LuO4Ru (P21/c, monoclinic) was studied in r2SCAN, where its magnitude of e²qQ/h at the Ru site equals 29.8 MHz and its highest nuclear quadrupole resonance frequency of ruthenium equals 8.54 MHz. BaCuIn5Pt (Imm2, orthorhombic) was studied in r2SCAN, where its magnitude of e²qQ/h at the Cu site equals 6.34 MHz and its highest nuclear quadrupole resonance frequency of copper equals 3.27 MHz. Within r2SCAN, RuV3Zr2 (R-3m, rhombohedral) is found to have a magnitude of e²qQ/h at the V site of 1.79 MHz, a highest nuclear quadrupole resonance frequency of vanadium of 0.383 MHz, a Vzz(Ru) of 5.64 ×10²¹ V/m², an asymmetry parameter η of the Ru EFG tensor of 0.03, a magnitude of e²qQ/h at the Ru site of 62.8 MHz and a highest nuclear quadrupole resonance frequency of ruthenium of 18.8 MHz. BaINSr (R-3m, rhombohedral) was studied in r2SCAN+rVV10, where its magnitude of e²qQ/h at the Sr site equals 32.8 MHz, its highest nuclear quadrupole resonance frequency of strontium equals 5.46 MHz, its Vzz(N) equals 0.96 ×10²¹ V/m², its asymmetry parameter η of the N EFG tensor equals 0.00, its magnitude of e²qQ/h at the N site equals 0.472 MHz and its highest nuclear quadrupole resonance frequency of nitrogen equals 0.354 MHz. F19Sr4Zn6 (I23, cubic) was studied in r2SCAN, where its magnitude of e²qQ/h at the Zn site equals 10.5 MHz and its highest nuclear quadrupole resonance frequency of zinc equals 2.96 MHz. CuGa6Ni (Cmmm, orthorhombic) was studied in r2SCAN, where its magnitude of e²qQ/h at the Cu site equals 8.14 MHz and its highest nuclear quadrupole resonance frequency of copper equals 4.18 MHz. Within r2SCAN, Na2LiZnCl5 (Cmc21) is found to have a magnitude of e²qQ/h at the Zn site of 6.42 MHz and a highest nuclear quadrupole resonance frequency of zinc of 1.92 MHz. BaNiPdSb2 (I-4m2, tetragonal) was studied in r2SCAN, where its magnitude of e²qQ/h at the Ni site equals 1.22 MHz, its highest nuclear quadrupole resonance frequency of nickel equals 0.610 MHz, its Vzz(Pd) equals 1.63 ×10²¹ V/m², its asymmetry parameter η of the Pd EFG tensor equals 0.00, its magnitude of e²qQ/h at the Pd site equals 26.1 MHz and its highest nuclear quadrupole resonance frequency of palladium equals 7.82 MHz. Within r2SCAN, TaCrMn4 (F-43m) is found to have a magnitude of e²qQ/h at the Cr site of 2.02 MHz, a highest nuclear quadrupole resonance frequency of chromium of 1.01 MHz, a Vzz(Mn) of -2.26 ×10²¹ V/m², an asymmetry parameter η of the Mn EFG tensor of 0.70, a magnitude of e²qQ/h at the Mn site of 18.0 MHz and a highest nuclear quadrupole resonance frequency of manganese of 5.01 MHz. CoGeNiO4 (Imma, orthorhombic) was studied in r2SCAN+U, where its magnitude of e²qQ/h at the Co site equals 115 MHz, its highest nuclear quadrupole resonance frequency of cobalt equals 24.5 MHz, its Vzz(Ge) equals -0.154 ×10²¹ V/m², its asymmetry parameter η of the Ge EFG tensor equals 0.80, its magnitude of e²qQ/h at the Ge site equals 0.729 MHz and its highest nuclear quadrupole resonance frequency of germanium equals 0.115 MHz. Within r2SCAN, La2MgRh4Sb3 (P-4m2, tetragonal) is found to have a magnitude of e²qQ/h at the Mg site of 2.79 MHz and a highest nuclear quadrupole resonance frequency of magnesium of 0.836 MHz. TlSn2VBr8 (P-1) was studied in r2SCAN+U+rVV10, where its magnitude of e²qQ/h at the V site equals 8.02 MHz and its highest nuclear quadrupole resonance frequency of vanadium equals 1.71 MHz. F7InNa2Ni (Pnma, orthorhombic) was studied in r2SCAN+U, where its magnitude of e²qQ/h at the In site equals 132 MHz and its highest nuclear quadrupole resonance frequency of indium equals 20.3 MHz. Within r2SCAN+rVV10, Fr6Po2O (P-3m1) is found to have a magnitude of e²qQ/h at the O site of 0.769 MHz and a highest nuclear quadrupole resonance frequency of oxygen of 0.231 MHz. Within r2SCAN, Ga2Ni4Sr (I4/mcm, tetragonal) is found to have a magnitude of e²qQ/h at the Ni site of 9.32 MHz, a highest nuclear quadrupole resonance frequency of nickel of 4.77 MHz, a Vzz(Ga) of 5.84 ×10²¹ V/m², an asymmetry parameter η of the Ga EFG tensor of 0.25, a magnitude of e²qQ/h at the Ga site of 24.1 MHz and a highest nuclear quadrupole resonance frequency of gallium of 12.2 MHz. CoMgY3 (P-1, triclinic) was studied in r2SCAN, where its magnitude of e²qQ/h at the Co site equals 17.5 MHz and its highest nuclear quadrupole resonance frequency of cobalt equals 3.62 MHz. Within r2SCAN, LiCl·H2O (Cmcm) is found to have a magnitude of e²qQ/h at the H site of 0.251 MHz, a highest nuclear quadrupole resonance frequency of hydrogen of 0.196 MHz, a Vzz(Cl) of 0.87 ×10²¹ V/m², an asymmetry parameter η of the Cl EFG tensor of 0.91, a magnitude of e²qQ/h at the Cl site of 1.71 MHz and a highest nuclear quadrupole resonance frequency of chlorine of 0.967 MHz. ZrN (P63/mmc) was studied in r2SCAN, where its magnitude of e²qQ/h at the N site equals 0.703 MHz and its highest nuclear quadrupole resonance frequency of nitrogen equals 0.527 MHz. Within r2SCAN, Ba2Rh4Sn3Sb (P-4m2) is found to have a magnitude of e²qQ/h at the Sb site of 203 MHz and a highest nuclear quadrupole resonance frequency of antimony of 61.0 MHz. BaAcGaS4 (P21/m) was studied in r2SCAN+rVV10, where its magnitude of e²qQ/h at the Ga site equals 6.44 MHz, its highest nuclear quadrupole resonance frequency of gallium equals 3.60 MHz, its Vzz(Ac) equals -21.2 ×10²¹ V/m² and its asymmetry parameter η of the Ac EFG tensor equals 0.75. herbertsmithite (Cl2Cu3H6O6Zn) was studied in r2SCAN+U, where its magnitude of e²qQ/h at the Zn site equals 9.86 MHz, its highest nuclear quadrupole resonance frequency of zinc equals 2.96 MHz, its Vzz(O) equals 8.26 ×10²¹ V/m², its asymmetry parameter η of the O EFG tensor equals 0.68, its magnitude of e²qQ/h at the O site equals 5.11 MHz and its highest nuclear quadrupole resonance frequency of oxygen equals 1.42 MHz. Within r2SCAN, KSr3(CO3)4 (R32) is found to have a magnitude of e²qQ/h at the Sr site of 20.8 MHz and a highest nuclear quadrupole resonance frequency of strontium of 3.46 MHz. CGeNbTi (P-6m2, hexagonal) was studied in r2SCAN, where its magnitude of e²qQ/h at the Nb site equals 13.4 MHz, its highest nuclear quadrupole resonance frequency of niobium equals 2.23 MHz, its Vzz(C) equals 0.08 ×10²¹ V/m² and its asymmetry parameter η of the C EFG tensor equals 0.00. LaMgRh2Ga2 (P-3m1) was studied in r2SCAN, where its magnitude of e²qQ/h at the Mg site equals 8.18 MHz, its highest nuclear quadrupole resonance frequency of magnesium equals 2.45 MHz, its Vzz(Rh) equals 2.18 ×10²¹ V/m², its asymmetry parameter η of the Rh EFG tensor equals 0.00, its Vzz(Ga) equals 3.45 ×10²¹ V/m² and its asymmetry parameter η of the Ga EFG tensor equals 0.00.